Calculated properties

In the lab, unstrained NaF (Fm-3m) shows a band gap of 11.0 eV. At the GW (G0W0@PBEsol) level, rock-salt NaF (Fm-3m) (-3% uniaxial strain along [110]) shows a computed lowest direct bandgap of 10.66 eV.